Simulation summary

DFT (r2SCAN) predicts that Cr1 Fe2 Ir12 Ta1 in Pmm2, no. 25 (remark: not the ground state) has a mean distance from Ta to its 12 nearest neighbours of 2.737 Å.